Simulation summary

According to rigid-ion Morse (force field), O4SiTi (P2, No. 3) has a unit cell volume (18 atoms) of 294.5 Å³ and a volume per atom of 16.36 Å³.